MoCo2Al2Ge3 (P-1, No. 2) / r2SCAN meta-GGA / density 7.11 g/cm^3 / signed distance to the hull of all other phases (positive above) 149 meV atom⁻¹ / cohesive energy per atom 4.41 eV atom⁻¹ / density of states at the Fermi energy 0.28 per eV per atom
hexagonal zinc telluride (P63mc, No. 186) / r2SCAN meta-GGA / density 5.61 g/cm^3 / signed distance to the hull of all other phases (positive above) 6 meV atom⁻¹ / cohesive energy per atom 2.43 eV atom⁻¹ [expt.: ZnTe (ZnS type, F-43m): cohesive energy = 109 kcal/mol, or 2.36 eV per atom (atomization enthalpy at 298 K, thermochemical cycle); ZnTe (sphalerite type, F-43m): density = 5.641 g/cm³ (298 K, X-ray diffraction)]
Rb5Ba2O (I-4m2) / r²SCAN+rVV10 / ΔEf -0.65 eV atom⁻¹
CsTlF3 (Fm-3m) / r²SCAN+rVV10 / density 6.12 g/cm^3 / cohesive energy per atom 3.63 eV atom⁻¹
Sr2RhTaO6 (P21/c, No. 14) / DFT (PBE) / calculated minimum direct band gap 1.15 eV
CsAgBTe2 (C222, No. 21) / r²SCAN+rVV10 / density 5.21 g/cm^3 / signed distance to the hull of all other phases (positive above) 188 meV atom⁻¹ / cohesive energy per atom 3.37 eV atom⁻¹
In2GaSe2S (Cm), sheet, 1 layer / PBE+D3(BJ) / energy of cleavage 0.29 J/m²
Bi3Ga2Te3Br9 (Cm, No. 8) / r²SCAN+D4 / density 5.05 g/cm^3 / signed distance to the hull of all other phases (positive above) 20 meV atom⁻¹
RbLiSiO3 (Cc, No. 9) / r2SCAN meta-GGA / average volume per atom 13.8 Å3/atom
CaPb3 (Pm-3m, No. 221), lattice parameters set to LaPb3 values / PBE+D3(BJ) / lowest optical-branch frequency at the BZ center (negative for an imaginary mode) 40.47 cm⁻¹
CdMn2SiO6 (P-3m1, No. 164) / DFT-LDA (remark: not the ground state) / largest atomic spin magnetic moment 3.807 μB
TlICl (P4/nmm) / r²SCAN+rVV10 / ΔEf -0.76 eV atom⁻¹
ordered Ga0.5Al0.5BN2 (R3m, No. 160) / PET-OMAD-S (machine-learned potential) / second-order elastic constant C44 114.5 GPa / VRH Poisson's ratio 0.271 / Vickers hardness (empirical model) 20.32 GPa / aggregate compressional wave velocity VP 9.952 km s⁻¹ / polycrystalline shear wave velocity 5.578 km s⁻¹ / Debye temperature ΘD from the average sound velocity 910.5 K
K3BiO4 (P2/c) / DFT (PBE) / density 4.47 g/cm^3 / cohesive energy per atom 3.49 eV atom⁻¹
NiRuAl2 (P4/mmm) / DFT (PBEsol) / bulk resistivity × MFP, directional mean 12.17 10⁻¹⁶ Ω m² / bulk resistivity × MFP, basal plane 10.57 10⁻¹⁶ Ω m² / ρλ along the c-axis 17.50 10⁻¹⁶ Ω m² / VRH Poisson's ratio 0.262 / aggregate compressional wave velocity VP 6.897 km s⁻¹ / polycrystalline shear wave velocity 3.916 km s⁻¹
Th2Fe12Co3Ga2 (R-3m, No. 166) / r2SCAN meta-GGA / calculated band gap 0.00 eV